Formula & Space group & System & Functional & Activation energy for migration in all three dimensions [eV] \\
\hline
ScHfN2 & R-3m & N migration by the interstitial mechanism, path: the easiest that leads in all three directions & r2SCAN on a learned potential's paths & 1.22 \\
orthorhombic SrRuO$_3$ & #62 & migration of the O vacancy, path: the easiest that leads in all three directions & r2SCAN on a learned potential's paths & 1.82 \\
monoclinic ZnMoO$_4$ & #13 & migration of the Zn vacancy, ion charge: 2, path: the easiest that leads in all three directions & r2SCAN on a learned potential's paths & 1.69 \\
body-centered tetragonal In & - & In diffusing interstitially, path: the easiest that leads in all three directions & r2SCAN on a learned potential's paths & 0.04 \\
orthorhombic Ru$_7$IrO$_{16}$ & #71 & migration of the O vacancy, path: the easiest that leads in all three directions & r2SCAN on a learned potential's paths & 1.75 \\
BaCo2B2 & I4/mmm & B migration by the interstitial mechanism, path: the easiest that leads in all three directions & r2SCAN on a learned potential's paths & 0.96 \\
cotunnite (PbCl$_2$) & - & migration of the Pb vacancy, ion charge: 2, path: the easiest that leads in all three directions & r2SCAN+rVV10 on a learned potential's paths & 1.36 \\